When Mo<sub>4</sub>C<sub>2</sub>SiGe in P-6m2 is calculated with PET-OMat-S (machine-learned potential), the ΔE<sub>f</sub> is -0.15 eV atom⁻¹. We ran r2SCAN+U on SrO<sub>2</sub> (strontium peroxide) in I4/mmm and found that its ΔE<sub>f</sub> is -2.19 eV atom⁻¹. Measurements on SrO2 (I4/mmm) find a formation enthalpy of -651 kJ/mol. We ran LDA on CuGe<sub>4</sub>Se<sub>3</sub>Te<sub>2</sub> in I4mm and found that its ΔE<sub>f</sub> is -0.07 eV atom⁻¹. When CaGe<sub>3</sub>Se<sub>4</sub> in Pm is calculated with r2SCAN+rVV10, the ΔE<sub>f</sub> is -0.70 eV atom⁻¹.